Simulation summary

[MS1] Ca2ScO3 (Immm): unit cell volume = 156.0 Å³, number of atoms in the cell = 12